Computed values

- molybdenum(IV) oxide in Pbcn: r2SCAN meta-GGA conventional cell volume 129.9 Å³, number of atoms in the cell 12
- RbLi2BiBr3Cl3 in P1: PET-OMat-S (machine-learned potential) conventional cell volume (Z = 1) 333.4 Å³
- Ti3MoAlCo in Amm2: r2SCAN meta-GGA conventional cell volume 364.2 Å³, number of atoms in the cell 24
- WMo3N4 in P-3m1: HSE12s conventional cell volume 77.77 Å³, number of atoms in the cell 8
- AlB7P8 in P-6m2: PBE+D3(BJ) conventional cell volume (16 atoms) 268.3 Å³
- GaCl2I in P-1: rVV10 conventional cell volume 250.7 Å³, number of formula units Z 2
- Fe5Ni3 in P4/mmm: r2SCAN meta-GGA conventional cell volume (Z = 1) 91.52 Å³, volume per atom 11.44 Å³
- YScGa4 in Immm: r2SCAN meta-GGA conventional cell volume (Z = 2) 236.5 Å³
- Hf3ZrGe4Sb4 in I4mm: HISS conventional cell volume 491.2 Å³, number of atoms in the cell 24
- Mn3Ti2SnO12 in Cmm2: r²SCANh conventional cell volume 359.3 Å³, number of formula units Z 2
- Al4SbAs2P in P-42m: DFT (PBE) conventional cell volume 195.1 Å³, number of atoms in the cell 8
- Sc2(SeO3)2(SeO4) in P21/c: r²SCAN+rVV10 conventional cell volume (Z = 4) 865.2 Å³, volume per atom 14.42 Å³